formula; space group; method; result
RbCr2Cl5; No. 123; GGA-PBE; "volume of the unit cell 543.7 Å³; number of atoms in the cell 16"
Au4ZnBi; No. 123; r²SCAN; "cell volume V 114.2 Å³; number of atoms in the cell 6; volume per atom 19.03 Å³"